DFT results

When rhombohedral GeSb2Te4(0001) with a monoclinic MoO2(10-1) overlayer is calculated with r2SCAN+rVV10 (remark: this method failed a lab check: work of separation), the work of separation W_sep is 0.28 J m-2.
When orthorhombic antiperovskite Sr3SiO(100) with a cubic InP(110) overlayer is calculated with r2SCAN+rVV10, the work of separation W_sep is 1.31 J m-2 and the minimum atom–atom distance between film and substrate is 2.52 Å.